{"compound": "Hf3Zr3GeSi2", "space_group": "P-62m, hexagonal", "system": "+1% biaxial strain in the (11-20) plane", "method": "r²SCAN", "strain normal to the (11-20) plane [%]": -0.743}
{"compound": "2H-silver aluminum oxide", "system": "+2.4% biaxial strain in the (11-20) plane", "method": "HSE", "strain normal to the (11-20) plane [%]": -1.064}